Computed values

Boltzmann equation in r2SCAN+rVV10 gives stannite-type Cu2HgGeTe4 a share of the lattice thermal conductivity that is tunnelling between modes at 300 K by the Boltzmann equation in r2SCAN of 3.03 % and a mean width of the phonons, as a share of their frequency, at 300 K by the Boltzmann equation in r2SCAN of 2.12 %.
derived from HSE06, and from the study of self-trapping (r2SCAN+rVV10, with the carrier's self-interaction removed), with any spin-orbit correction gives the cesium potassium indium fluoride CsKIn2F6 (P2_1/m, #11) a calculated band gap, with any spin-orbit shift, less the depth of the self-trapped hole's level of 1.20 eV.
r2SCAN+rVV10 gives In4Te3 (Pnnm) an elastic constant (C44) of 30.2 GPa, an elastic constant (C55) of 16.8 GPa and an elastic constant (C66) of 17.5 GPa.
HSE06 predicts that the copper mercury indium sulfide Cu2HgIn2S5 (Cm, #8) has a calculated least direct gap of 0.80 eV, a calculated band gap with spin-orbit coupling of 0.79 eV, a density of 5.32 g/cm³ and an energy above competing phases of 10 meV/atom.
r2SCAN+rVV10 gives RuSiO6 (P-42_1m, #113) a density of 3.74 g/cm³, an energy above competing phases of 157 meV/atom and a cohesive energy of 5.05 eV/atom.
r²SCAN predicts that intermetallic La2YCu6 (P6/mmm, #191) has a field gradient Vzz (La) of 2.02 ×10²¹ V/m², a field gradient's asymmetry (La) of 0.00, a quadrupole coupling size (La) of 10.0 MHz, a highest NQR line (La) of 2.15 MHz, a field gradient Vzz (Y) of -2.04 ×10²¹ V/m² and a field gradient's asymmetry (Y) of 0.00.
r²SCAN predicts that the hafnium palladium telluride Hf2Pd9Te (P4/mmm, #123) has a shear modulus of 51.4 GPa, a Young's modulus of 139 GPa, a Poisson ratio of 0.36, a density of 12.3 g/cm³, a hydrostatic bulk modulus of 160 GPa and a universal anisotropy index of 0.55.
r²SCAN gives Ti6IrN (P-1) a shear modulus of 83.3 GPa, a Young's modulus of 213 GPa, a Poisson ratio of 0.28, a density of 6.90 g/cm³, a hydrostatic bulk modulus of 157 GPa and a universal anisotropy index of 0.45.
MACE-MPA-0 (machine-learned potential) predicts that Be2GeSiP4 (I-4, #82) has a formation energy of -0.3 eV/atom.
r²SCAN gives HfAuZn2 (Cmcm) a quadrupole coupling size (Zn) of 4.52 MHz and a highest NQR line (Zn) of 1.35 MHz.
r2SCAN+rVV10 gives GaS (0001)/cubic BN (110) a work of separation of 0.269 J/m², a shortest distance across of 3.34 Å and an interface dipole of 0.0534 eV.
r²SCAN gives full-Heusler Fe2TaGa a volume of 13 Å³/atom.
r²SCAN predicts that VWRhIr (I-4m2) has a states at the Fermi level per eV per atom of its element (V 3d) of 1.24, a states at the Fermi level per eV per atom of its element (W 5d) of 0.68, a states at the Fermi level per eV per atom of its element (Rh 4d) of 0.32 and a states at the Fermi level per eV per atom of its element (Ir 5d) of 0.37.
r2SCAN+U+rVV10 predicts that the manganese palladium oxide Mn2PdO6 (P-31m, #162) has a bulk modulus of 77 GPa.
As measured, RhSi (P213) has a formation enthalpy of -122.17 kJ/mol. r²SCAN predicts that MnP-type RhSi has a formation energy of -0.8 eV/atom.
r2SCAN+rVV10 with HSE06 band edges predicts that N_S in BiInTeS2 (P2_1/m, #11) (Wyckoff position 2e (0.95, 0.25, 0.12), at the chemical potential limit most favorable to the defect) has a formation energy with Fermi level at valence band top (charge +1) of 2.53 eV, a formation energy with Fermi level at valence band top (charge 0) of 2.65 eV and a formation energy with Fermi level at valence band top (charge -1) of 2.79 eV.
r²SCAN gives the sodium neptunium oxide Na5NpO6 (C2/m, #12) a rms displacement along one axis at 298 K (Na) of 0.123 Å, a rms displacement along one axis at 298 K (Np) of 0.068 Å and a rms displacement along one axis at 298 K (O) of 0.092 Å.
TM predicts that Na_Cr in Cr2GaC MAX phase (1 of 16 replaced) (remark: doubtful) has a density of states within about 0.4 eV of the Fermi level of 0.718 states/eV per atom, a spin polarisation near the Fermi level of 15.54 %, a net spin moment of the cell of 7.059 μB and a largest spin moment on one atom of 1.867 μB.
r2SCAN+rVV10 with HSE06 band edges predicts that 1L-In2Se3-oct/1L-GeH (remark: unreliable, as it has next to no gap; this method failed a lab check: barrier for holes) has a hole barrier from the lower sheet into the upper of 1.290 eV.
r²SCAN predicts that intermetallic Sc3Zn11 (Immm, #71) has an absorption of a small sphere in water (400 to 700 nm) of 18 μm²/μm³ and an absorption of a small sphere in water (700 to 1350 nm) of 4.7 μm²/μm³.
r2SCAN+rVV10 shifted to the HSE06 gap predicts that AcI2Br (Cmcm, #63) has an onset of direct absorption at 1 per μm of 4.21 eV, a calculated onset above band gap of 0.53 eV, an onset of direct absorption at 10 per μm of 4.71 eV, a direct absorption at 589 nm of 0.00 per μm and an efficiency of an ideal solar cell 0.5 μm thick by direct absorption of 0.0 %.
r²SCAN predicts that O-terminated diamond (001) contacted by AuIn2 has an interface energy of -1.49 J/m².
HSE06 + SOC predicts that holes in the valence band of barium lanthanum gallium sulfide BaLaGaS4 (P2_1/m, #11) has a highest power factor over relaxation time (300 K) of 9.6 ×10¹⁰ W/(m K² s), a highest power factor over relaxation time (600 K) of 21 ×10¹⁰ W/(m K² s) and a highest power factor over relaxation time (900 K) of 30 ×10¹⁰ W/(m K² s).
r²SCAN predicts that the calcium beryllium nitride CaBe2N2 (I4/mcm, #140) (evaluated at temperature T = 300 K) has a median speed (heat carriers along the best direction) of 4.8 km/s and a median lifetime (heat carriers along the best direction) of 2.9 ps.
r2SCAN+U gives CaNiPd3O8 (R-3m) (at 600 K) a median free path (heat carriers) of 31 nm, a median speed (heat carriers) of 3.7 km/s and a median lifetime (heat carriers) of 7.4 ps.
r2SCAN + SOC gives holes in ScF3 (R-3c) (remark: The holes are so heavy that they may hop rather than move in bands, which the calculation assumes) a Seebeck coefficient at 300 K (doping 1e+18 per cm³) of 838 μV/K, a Seebeck coefficient at 300 K (doping 1e+19 per cm³) of 640 μV/K, a Seebeck coefficient at 300 K (doping 1e+20 per cm³) of 441 μV/K and a Seebeck coefficient at 300 K (doping 1e+21 per cm³) of 244 μV/K.
r²SCAN predicts that SmRe2 (P63/mmc) has a resistivity times mean free path along worst axis of 15.7 ×10⁻¹⁶ Ω m².
r2SCAN+U gives the cesium uranium fluoride Cs3UF6 (C2/m, #12) an electron mass (at 7° from the normal to the bc plane) of 0.46 m_e, an electron mass (along b) of 0.49 m_e and an electron mass (at 7° from c) of 0.56 m_e.
r2SCAN+rVV10 gives amorphous Ba45Zn32Si23 oxide (remark: a learned potential made the glass) a Cahill-Pohl minimum thermal conductivity at 300 K of 0.65 W/(m K), a Cahill-Pohl minimum thermal conductivity at high temperature of 0.69 W/(m K), a longitudinal speed of sound of 4.07 km/s and a transverse speed of sound of 1.99 km/s.
r2SCAN+rVV10 predicts that NaPuSnBr6 (P-31c) has a distance to the next valence band of its spin of 0.00 eV and a distance to the valence top of the other spin of 0.54 eV.
r2SCAN+rVV10 predicts that a-Si46C54 (at.%, ρ = 2.572 g/cm³) (remark: a learned potential made the glass; the glass is under strong stress) has a harmonic heat capacity (100 K) of 0.167 J/(g K), a harmonic heat capacity (150 K) of 0.348 J/(g K), a harmonic heat capacity (200 K) of 0.519 J/(g K), a harmonic heat capacity (250 K) of 0.664 J/(g K), a harmonic heat capacity (300 K) of 0.780 J/(g K) and a harmonic heat capacity (400 K) of 0.941 J/(g K).
r2SCAN with HSE06 band edges gives Zr_Ti in lead zirconium titanium oxide Pb4ZrTi3O12 (I4mm, #107) (2a site at x = 0, y = 0, z = 0.77, growth conditions giving the lowest defect formation energy) a formation energy with Fermi level in mid gap of 0.00 eV.